First-principles data

Calculations on Ba3LaN6Pa2 (space group C2/m) with r²SCAN yield an E_hull of 0.0 meV per atom, a cohesive energy (E_coh) of 5.73 eV atom⁻¹, a density of states at the Fermi level of 0.24 per eV per atom, a Sommerfeld parameter γ from the bare DOS at EF of 6.8 mJ/(mol K²), a density of 8.02 g/cc and a formation energy per atom including spin-orbit coupling of -1.448 eV atom⁻¹.